DFT results

MgAl2TeSe3 in No. 10 by HSE06 -> computed least direct gap 2.23 eV
Ca2Cd2As2Te in R-3m by HSE06+D3 -> computed least direct gap 1.61 eV, computed band gap with spin-orbit coupling 1.40 eV, density 5.53 g/cm³, energy above competing phases 2 meV/atom
CuCd2GaTe4 in No. 121 by HSE06 -> computed least direct gap 1.34 eV, computed band gap with spin-orbit coupling 1.06 eV, computed least direct gap with spin-orbit coupling 1.06 eV
AgIn3P2Se2 in P-4m2 by HSE06 -> computed least direct gap 0.94 eV
Cu2FeAsO6 in No. 1 by r²SCAN+U -> computed least direct gap 0.68 eV
Y2MnTe4 in No. 227 by HSE06 -> computed least direct gap 1.23 eV, computed band gap with spin-orbit coupling 1.00 eV
SrSiO3 in No. 167 by HSE06 -> computed least direct gap 6.22 eV, computed band gap with spin-orbit coupling 6.19 eV
Cu2RhIrRe2S8 in No. 82 by HSE06 -> computed least direct gap 1.40 eV, computed band gap with spin-orbit coupling 1.27 eV, density 7.49 g/cm³, energy above competing phases -22 meV/atom
CuFe2(P2O7)2 in No. 14 by HSE06 -> computed least direct gap 3.88 eV
C3H7NO7Zn in No. 19 by HSE06 -> computed least direct gap 6.37 eV, computed band gap with spin-orbit coupling 6.31 eV
C13H9N3O5 in P21 by HSE06 -> computed least direct gap 3.06 eV, computed band gap with spin-orbit coupling 2.96 eV
Ag2RuF6 in No. 12 by HSE06 -> computed least direct gap 2.44 eV
In4Al4SnSiTe8 in No. 81 by HSE06 -> computed least direct gap 1.78 eV
RbNiPaTe3 in P21/m by HSE06 -> computed least direct gap 0.88 eV
Ge3Te2Se in No. 164 by HSE06 -> computed least direct gap 0.42 eV
Zn4SeS3 in No. 160 by HSE06 -> computed least direct gap 2.72 eV, computed band gap with spin-orbit coupling 2.60 eV